Calculations on Ag2CdGeS2Se2 (Fmm2) with DFT-PBEsol yield a cell volume of 765.3 Å³ and a number of atoms in the cell of 32.
Calculations on Th4N (Pm-3m, No. 221) with DFT (r2SCAN) yield a unit cell volume of 131.6 Å³ and a number of atoms in the cell of 5.
Calculations on Hf4Nb4Mo (I4/mmm, No. 139) with DFT (r2SCAN) yield a volume of the conventional unit cell of 349.1 Å³, a number of formula units Z of 2 and a volume per atom of 19.40 Å³.
With r²SCAN+rVV10, we obtain for HgIn14Se14 (R3, No. 146) a volume of the conventional unit cell (hexagonal axes, 87 atoms) of 2640 Å³.